Simulation summary

[DFT (r2SCAN)] Ti₂Pd₃Au₆ (#12): N(EF) including spin-orbit coupling = 0.43 per eV per atom